First-principles data

| formula | space group | theory | b-axis length [Å] | cell parameter along the c axis [Å] | density [g/cm³] | avg. NN distance rNN [Å] | minimum first-shell coordination distance d_min of F [Å] | longest F bond length in the first coordination shell [Å] |
|---|---|---|---|---|---|---|---|---|
| PtNO2F6 | Cmmm, no. 65 | r2SCAN+D3(BJ) | 6.884 | 5.547 | 4.635 | 1.660 | 1.884 | 1.902 |